DFT results

r²SCAN predicts that CaPtZnGa₂ (space group #44) has an ε1 at 633 nm of -12 and an optical dielectric constant (imaginary part, 633 nm) of 21.